First-principles data

KSnP [No. 156] was studied in HSEsol, where its unit cell volume equals 86.70 Å³, its number of formula units Z equals 1 and its volume per atom equals 28.90 Å³. Within rigid-ion Morse (force field), Sr3Sc4O9 [R3] (remark: doubtful) is found to have a unit cell volume (hexagonal axes) of 669.6 Å³, a number of formula units Z of 3 and a volume per atom of 13.95 Å³.